Calculated properties

Compound; Symmetry; Case; Functional; Remark; Result
orthorhombic strontium thiogallate; Fddd, No. 70; -; r2SCAN; -; E_f -1.38 eV/atom
Ag3AsS4; Pmn21; holes; HSE06 + SOC; -; "Seebeck coefficient at 900 K and a carrier concentration of 1e+18 cm⁻³ 738 μV/K; Seebeck coefficient at 900 K and a carrier concentration of 1e+19 cm⁻³ 540 μV/K; Seebeck coefficient at 900 K and a carrier concentration of 1e+20 cm⁻³ 345 μV/K; Seebeck coefficient at 900 K and a carrier concentration of 1e+21 cm⁻³ 164 μV/K"
rhombohedral ordered Bi2Te1.5Se1.5; R3m, No. 160; -; HSE06 + SOC; -; "intrinsic σ/τ along the a axis at 300 K 0.10 ×10¹⁸ per Ω m s; intrinsic σ/τ along the a axis at 600 K 1.1 ×10¹⁸ per Ω m s; intrinsic σ/τ along the a axis at 900 K 3.0 ×10¹⁸ per Ω m s"
BaV2O6; P-31m; electrons; HSE06 + SOC; -; "Seebeck coefficient at 900 K and a carrier concentration of 1e+18 cm⁻³ -778 μV/K; Seebeck coefficient at 900 K and a carrier concentration of 1e+19 cm⁻³ -580 μV/K; Seebeck coefficient at 900 K and a carrier concentration of 1e+20 cm⁻³ -381 μV/K; Seebeck coefficient at 900 K and a carrier concentration of 1e+21 cm⁻³ -184 μV/K"
monoclinic barium bismuth niobium oxide (Ba2BiNbO6); C2/m, No. 12; -; PBEsol; without LO-TO splitting; top zone-centre optical mode 739 cm^-1
orthorhombic silver magnesium iron fluoride (Ag2MgFeF7); Imma, No. 74; (110) surface plane, top layer half a layer of F, then F and F, from the bulk band edges; r²SCAN+U; -; surface ionization potential (IP) 6.72 eV
triclinic Au-Ga-Al compound Au5Ga2Al2; P-1, No. 2; -; r2SCAN; -; "bandwidth of hyperbolic dispersion 0.00 eV; average interband ε₂ between 800 and 2500 nm 52"
antifluorite Na2S; Fm-3m; at 300 K; r2SCAN; -; "wavenumber below which modes carry 50% of the heat in a polycrystal with 100 nm grains 114 cm^-1; wavenumber below which modes carry 90% of the heat in a polycrystal with 100 nm grains 182 cm^-1"
monoclinic chromium diiodide; C2/m, No. 12; -; HSE06; -; "calculated smallest direct band-gap energy Eg,dir 2.55 eV; calculated fundamental gap including spin–orbit effects 2.44 eV"
Cu2CdSnTeSe3; Cm; -; r²SCAN+rVV10; -; "NN Cu–Se separation 2.40 angstrom; NN Cu–Te separation 2.55 angstrom; NN Sn–Se separation 2.58 angstrom; NN Cd–Se separation 2.66 angstrom"
triclinic Ti-Mo-Al-Ni compound Ti2Mo8AlNi; P-1, No. 2; at a pressure of 3 GPa; r2SCAN; -; cell volume per atom 15.0 Å3/atom
tetragonal Hf-Ru-In compound Hf5Ru4In; P4/mmm, No. 123; -; r2SCAN; -; "ωp 2.91 eV; RMS Fermi velocity 4.26 ×10⁵ m/s; ρ·λ 27.1 ×10⁻¹⁶ Ω m²; smallest intraband plasma frequency 2.65 eV; largest intraband plasma frequency 3.03 eV; ρ0λ along the best axis 26.4 ×10⁻¹⁶ Ω m²"
monoclinic rubidium terbium erbium selenide (Rb2TbErSe4); P2/m, No. 10; -; HSE06; 4f levels left out; calculated smallest direct band-gap energy Eg,dir 2.70 eV
monoclinic SnSi4Ge2C3; Cm, No. 8; -; PET-MAD-S 1.6 (machine-learned potential); -; "polycrystalline longitudinal sound velocity 7.283 km s⁻¹; transverse acoustic velocity vT in polycrystalline form 4.300 km s⁻¹; Debye temperature from elastic constants 575.0 K"
rhombohedral ordered Mg0.8Zn0.2O; R-3m, No. 166; -; PBEsol; without LO-TO splitting; top zone-centre optical mode 661 cm^-1
rhombohedral Y-Tl compound Y3Tl; R-3m, No. 166; Sn_Tl center, 1-in-9 doping, with +0.75% equibiaxial strain parallel to (111); SOGGA; -; average DOS within approximately ±0.4 eV of the Fermi level 1.221 states/eV per atom
Mo5TeO16; Pma2; -; Boltzmann equation in the hybrid HSE06; -; "coherence fraction κC/κL at 300 K (HSE06, BTE) 29.72 %; lattice thermal conductivity anisotropy ratio κ_max/κ_min at 300 K (BTE, HSE06) 1.12; phonon thermal conductivity κph at 300 K in the direction of poorest heat conduction, calculated with HSE06 1.89 W/(m K); average phonon linewidth-to-frequency ratio at 300 K from the Boltzmann transport equation with HSE06 2.97 %; HSE06-BTE ⟨κl⟩ at 300 K 2.01 W/(m K)"
monoclinic Zr4Mo4SiGe3; Pm, No. 6; -; r2SCAN; -; bulk modulus B0 180 GPa
orthorhombic Th-Tl compound ThTl; Pbcm, No. 57; -; r2SCAN; -; "interband part of Im ε(ω) at a photon energy of 3 eV 10; interband part of Im ε(ω) at a photon energy of 5 eV 10"
tetragonal V-Fe-Ru compound V3FeRu2; P4/mmm, No. 123; -; r2SCAN; -; "V 3d PDOS per atom integrated over occupied states 3.8; occupied V 3d band centre relative to EF -2.52 eV; Fe 3d PDOS per atom integrated over occupied states 6.7; occupied Fe 3d band centre relative to EF -2.68 eV; Ru 4d PDOS per atom integrated over occupied states 7.3; occupied Ru 4d band centre relative to EF -3.55 eV"
monoclinic bismuth rhenium oxide (BiRe2O6); C2/c, No. 15; (100) surface plane; r2SCAN; -; H2 adsorption energy ΔE_ads in the molecular state from r2SCAN -0.09 eV
orthorhombic RbPo; Pbam, No. 55; -; r²SCAN shifted to the HSE06 gap + SOC; -; "energy at which direct absorption first reaches 10 per micrometre 1.43 eV; η_max of an ideal 0.5 μm thick solar cell (direct transitions only) 25.3 %"
BeHgZn2Te2Se2; P1; -; r2SCAN; -; cell volume per atom 25.5 Å3/atom
Li5TaO5; C2/m; Ta on Li's site, site 4i at 0.29 0 0.15; HSE06; further charges may be stable; "acceptor ionization energy (0/-1) 4.87 eV; (0/-1) acceptor level below the conduction band 0.49 eV"
Sr2PdCuAs4; Amm2; -; r2SCAN; -; "single-crystal elastic constant C44 39.8 GPa; single-crystal elastic constant C55 26.0 GPa; single-crystal elastic constant C66 17.3 GPa"
CsKZn2As2; P-3m1; -; PET-MAD-S 1.6 (machine-learned potential); -; "G_VRH 24.83 GPa; VRH-averaged elastic modulus E 60.27 GPa; single-crystal elastic constant C11 96.50 GPa; single-crystal elastic constant C12 25.86 GPa; single-crystal elastic constant C13 10.51 GPa; single-crystal elastic constant C33 50.25 GPa"
orthorhombic Ca-La-Rh-Ga compound CaLaRh2Ga4; Amm2, No. 38; -; r2SCAN; -; "single-crystal elastic constant C44 15.4 GPa; single-crystal elastic constant C55 36.1 GPa; single-crystal elastic constant C66 63.7 GPa"
orthorhombic Ti-Cu compound Ti5Cu; Cmmm, No. 65; in the V5Cu lattice; r2SCAN; -; average DOS within approximately ±0.2 eV of the Fermi level 1.432 states/eV per atom
trigonal CoAg3C6N6; P-31m, No. 162; neutral N_C center, supercell size: 32 atoms; sX-LDA; -; "calculated widest gap in the density of states around EF 3.155 eV; calculated HOMO-LUMO gap 3.155 eV; total spin moment ms of the cell 1 μ_B; largest local spin magnetic moment μ_spin 1.038 μ_B"
cubic barium thulium niobium oxide (Ba2TmNbO6); Fm-3m, No. 225; H_i center, under the most favorable growth conditions for the defect; r²SCAN with HSE06 band edges; -; "formation energy in the +1 charge state with the Fermi level at the valence band maximum -1.49 eV; formation energy in the -1 charge state with the Fermi level at the valence band maximum 6.25 eV"
TiAg; Pm-3m; -; PBEsol; -; magnetic moment per atom 0.49 μB/atom
Ga_Si at the C49-TiSi2(021)/Si(110) interface; -; 1.19·10¹⁴ at./cm²; r2SCAN; "the contact is strongly strained; an idealized interface; this method failed its lab check"; "relative energy when substituting for Si in the bulk-like region of Si (main interface site = 0) 0.98 eV; substitutional impurity energy in the fifth atomic plane of silicon, referenced to the principal interfacial site 0.85 eV; energy for Si-site substitution in the third atomic layer of Si with respect to the main interfacial site 0.65 eV; E(Si site, 1st atomic layer of Si) − E(main interface site) 0.00 eV; relative energy of a dopant substituting for Si in bulk C49-TiSi2 (main interface site = 0) 0.24 eV"